{"formula": "TiAsH", "sg": "F-43m", "xc": "BLYP", "unit cell volume (12 atoms) [Å³]": 199.4}